Computed values

| formula | space group | functional | result |
|---|---|---|---|
| HfBi | #129 | r²SCAN+D4 | unit cell volume (Z = 2) 106.8 Å³; volume per atom 26.70 Å³ |
| Y2TeSe2 | Immm | r²SCAN+rVV10 | unit cell volume 316.5 Å³; number of formula units Z 2 |
| Li2AgCl3 | #71 | MACE-MPA-0+D3(BJ) (machine-learned potential) | conventional cell volume 218.1 Å³; number of atoms in the cell 12; volume per atom 18.18 Å³ |
| In24Al7SbN32 | P1 | HSEsol | unit cell volume 894.1 Å³; number of formula units Z 1 |
| Ta11O2 | #1 | r2SCAN meta-GGA | unit-cell volume 418.6 Å³; number of atoms in the cell 26 |
| CsPbSb | #186 | optPBE-vdW | unit-cell volume 269.9 Å³; number of formula units Z 2 |
| TaNbS5 | #107 | DFT (PBEsol) | unit cell volume (14 atoms) 469.9 Å³; volume per atom 33.57 Å³ |
| Au4S4I3Br | #1 | PET-MAD-S 1.6+D3(BJ) (machine-learned potential) | conventional cell volume 335.0 Å³; number of formula units Z 1 |
| potassium hexachloroniobate(V) (KNbCl6) | #119 | optB88-vdW | conventional cell volume (Z = 2) 465.6 Å³; volume per atom 29.10 Å³ |
| TiTaGe2As2 | P4mm | r2SCAN meta-GGA | unit-cell volume 100.3 Å³; number of formula units Z 1; volume per atom 16.72 Å³ |
| Al4Ge3 | #115 | r2SCAN meta-GGA | volume of the conventional unit cell (77 atoms) 1475 Å³ |
| ScSiSe3 | #148 | rev-vdW-DF2 | unit cell volume (hexagonal axes) 727.9 Å³; number of atoms in the cell 30 |
| CsKRb2Mg4P4 | I4mm | AM05 | unit cell volume 647.8 Å³; number of formula units Z 2 |
| TiCoAgAl | #119 | r²SCAN+rVV10 | unit cell volume 113.5 Å³; number of atoms in the cell 8 |
| FeNb5O14 | #2 | HSE06 hybrid DFT | unit cell volume (80 atoms) 1065 Å³ |
| Cu2SiS3 | #36 | PET-MAD-S 1.6+D3(BJ) (machine-learned potential) | cell volume V 411.8 Å³; number of atoms in the cell 24; volume per atom 17.16 Å³ |
| GaMoSbSe5 | #1 | r²SCAN+rVV10 | volume of the unit cell (64 atoms) 1635 Å³ |
| PtPd2NiSi4 | #6 | PET-OMat-S (machine-learned potential) | volume of the unit cell (Z = 1) 115.5 Å³; volume per atom 14.43 Å³ |
| YRh4Si6 | #121 | r2SCAN meta-GGA | volume of the conventional unit cell (Z = 2) 354.3 Å³; volume per atom 16.11 Å³ |
| gillespite II (BaFeSi4O10) | - | r²SCAN+U | cell volume V (Z = 2) 453.4 Å³ |
| titanium monosilicide (TiSi) | #65 | PET-MAD-S 1.6 (machine-learned potential) | unit cell volume 58.08 Å³; number of atoms in the cell 4 |
| ZnSnO2 | #25 | PET-MAD-S 1.6+D3(BJ) (machine-learned potential) | volume of the unit cell 260.4 Å³; number of formula units Z 4; volume per atom 16.28 Å³ |
| lithium metatantalate (LiTaO3) | #63 | MACE-MPA-0 (machine-learned potential) | cell volume 295.7 Å³; number of formula units Z 4; volume per atom 14.78 Å³ |
| KIn2CAs | P4mm | PET-OMat-S (machine-learned potential) | unit-cell volume 135.9 Å³; number of formula units Z 1 |